DFT results

Task: estimate the DFT-r2SCAN result for Ca3Rh(CN)3 (P6_3/m).
Answer: convex hull distance ΔE_hull 40 meV per atom, cohesive energy 5.61 eV atom⁻¹ and mass density 3.11 g/cm3

Q: What does DFT-r2SCAN give for Tl2Ra2Cu2HgO8 (I4mm)?
A: The convex hull distance ΔE_hull is 44 meV per atom, the cohesive energy is 3.79 eV atom⁻¹, the mass density is 9.66 g/cm3 and the formation energy E_f calculated with spin–orbit coupling (SOC) is -1.240 eV atom⁻¹.

Task: estimate the r2SCAN+rVV10 result for neptunium tin fluoride (NpSn2F8) (C2/m).
Answer: convex hull distance ΔE_hull 51 meV per atom, cohesive energy 4.85 eV atom⁻¹, mass density 6.65 g/cm3 and formation energy E_f calculated with spin–orbit coupling (SOC) -3.118 eV atom⁻¹

Q: What does DFT-r2SCAN give for thorium tantalum oxide (Th2Ta6O19) (P6_3/mcm)?
A: The convex hull distance ΔE_hull is 33 meV per atom, the cohesive energy is 7.52 eV atom⁻¹, the mass density is 8.71 g/cm3 and the formation energy E_f calculated with spin–orbit coupling (SOC) is -3.313 eV atom⁻¹.

Task: estimate the r2SCAN+U result for zinc gallium vanadium oxide (Zn2GaV3O8) (R-3).
Answer: convex hull distance ΔE_hull 8 meV per atom and mass density 5.39 g/cm3

Task: estimate the r2SCAN+U result for thallium actinium plutonium oxide (Tl2AcPu3O12) (C2/m).
Answer: convex hull distance ΔE_hull 158 meV per atom and mass density 8.35 g/cm3

Task: estimate the r2SCAN+rVV10 result for La2GeAt2 (P-3m1).
Answer: convex hull distance ΔE_hull 0.0 meV per atom, mass density 6.56 g/cm3 and formation energy E_f calculated with spin–orbit coupling (SOC) -1.261 eV atom⁻¹

Task: estimate the DFT-r2SCAN result for ZnSeO4 (Cmcm).
Answer: convex hull distance ΔE_hull 0.0 meV per atom, cohesive energy 3.59 eV atom⁻¹ and mass density 4.75 g/cm3